First-principles data

YRu3P4 (P21/c) | r2SCAN+rVV10 | volume of the conventional unit cell (64 atoms): 970.9 Å³